Simulation summary

Crystal & Space group & Functional & Result & observed \\
\hline
Cd$_{4}$GeS$_{6}$ & Cc & r²SCAN & formation energy relative to the convex hull 1 meV/atom; cohesive energy 3.05 eV per atom; mass per unit volume 4.53 g/cc & density 4.7 g/cm³ (monoclinic) \\
H$_8$Sr$_2$Th & #71 & r²SCAN & formation energy relative to the convex hull 0.0 meV/atom; cohesive energy 3.20 eV per atom; mass per unit volume 5.23 g/cc; formation energy with SOC -0.631 eV per atom & - \\
CuI$_{2}$Br$_{4}$ & P1 & r2SCAN+rVV10 & formation energy relative to the convex hull 78 meV/atom; cohesive energy 1.99 eV per atom; mass per unit volume 4.85 g/cc; formation energy with SOC -0.146 eV per atom & - \\
Pb$_{2}$LaSbO$_{6}$ & R$\bar{3}$ & r²SCAN & formation energy relative to the convex hull 42 meV/atom; cohesive energy 4.92 eV per atom; mass per unit volume 8.19 g/cc; formation energy with SOC -1.941 eV per atom & - \\
Cu$_{2}$TiS$_{3}$ & C2/m & r²SCAN & formation energy relative to the convex hull 20 meV/atom; cohesive energy 4.46 eV per atom; mass per unit volume 4.38 g/cc & - \\
PbGe3Br8 & R-3m & r2SCAN+rVV10 & formation energy relative to the convex hull 33 meV/atom; cohesive energy 2.91 eV per atom; mass per unit volume 4.78 g/cc; formation energy with SOC -0.627 eV per atom & - \\
Zn$_{4}$OS$_{3}$ & P$\bar{4}$3m & r²SCAN & formation energy relative to the convex hull 79 meV/atom; cohesive energy 3.27 eV per atom; mass per unit volume 4.47 g/cc & - \\
PbSc2S4 & Pnma & r²SCAN & formation energy relative to the convex hull 0.0 meV/atom; cohesive energy 5.01 eV per atom; mass per unit volume 4.65 g/cc; formation energy with SOC -1.724 eV per atom & PbSc2S4 (orthorhombic): density 4.711 g/cm³ (X-ray density) \\